r²SCAN gives Ca3Pt4Zn4 (Immm) a wavelength (dip in reflectance) of 510 nm and a reflectance (dip in reflectance) of 51 %.